Simulation summary

## Ge₃PdPt₅ in Amm2
PBEsol results
volume of the unit cell (Z = 2): 272.9 Å³

## CdO₂Zn in P3m1
MACE-MPA-0 (machine-learned potential) results
volume of the conventional unit cell: 175.2 Å³
number of formula units Z: 3

## LaNO₂Ti in I2₁2₁2₁
PBE results
unit cell volume (Z = 4): 250.9 Å³
volume per atom: 12.55 Å³

## gallium(III) sulfide in R-3m
optB86b-vdW results
cell volume V (hexagonal axes, 15 atoms): 285.0 Å³
volume per atom: 19.00 Å³